Computed values

PET-OMAD-S (machine-learned potential) gives Sn8AuPt (space group C222, no. 21) a volume of the conventional unit cell (20 atoms) of 482.1 Å³.
SevenNet-l3i5 (machine-learned potential) predicts that CsCl-type AgMg has a volume of the unit cell of 37.12 Å³, a number of atoms in the cell of 2 and a volume per atom of 18.56 Å³.
SevenNet-0 (machine-learned potential) gives Ba2Bi2O2TeS2 (space group C2/m) a volume of the unit cell (18 atoms) of 515.5 Å³.
PET-MAD-S 1.6 (machine-learned potential) gives Ga4ScLuS8 (space group C2/m, no. 12) a unit cell volume (Z = 2) of 579.1 Å³.
DFT-r2SCAN predicts that NpCs3F6 (space group C2/m, no. 12) has a volume of the conventional unit cell (Z = 2) of 507.2 Å³.
r²SCAN+rVV10 gives δ-AlK3F6 a cell volume of 611.2 Å³, a number of formula units Z of 4 and a volume per atom of 15.28 Å³.
PET-OMat-S (machine-learned potential) gives Hg4AsP7 (space group P1, no. 1) a unit cell volume of 293.1 Å³ and a number of formula units Z of 1.
DFT-r2SCAN gives Pd5Sr2Si4 (space group Cmce, no. 64) a unit-cell volume of 831.2 Å³, a number of formula units Z of 4 and a volume per atom of 18.89 Å³.
r²SCAN+rVV10 predicts that Ca3TlBi2 (space group P4/mmm) has a unit-cell volume of 178.9 Å³, a number of formula units Z of 1 and a volume per atom of 29.81 Å³.
SOGGA gives Sc2SbTe (space group R-3m) a unit cell volume (hexagonal axes) of 291.3 Å³ and a number of atoms in the cell of 12.
DFT-HSE06 predicts that CoMn2Ge (space group F-43m, no. 216) (remark: doubtful: the run may have ended in a false, metastable or unconverged electronic or spin state) has a unit-cell volume (Z = 4) of 214.9 Å³.
DFT-PBEsol predicts that AcKSeTe (space group R3m, no. 160) has a cell volume (hexagonal axes) of 439.5 Å³, a number of atoms in the cell of 12 and a volume per atom of 36.62 Å³.